First-principles data

Within HSEsol, WPt3In2 in P4/mmm is found to have a density of states within about 0.2 eV of the Fermi level of 0.438 states/eV per atom.
Within r2SCAN+rVV10, cubic Ba2MgWO6 (100)/orthorhombic LaYO3 (100) is found to have a work of separation of 1.51 J/m², a shortest distance across of 1.92 Å and an interface dipole of 0.515 eV.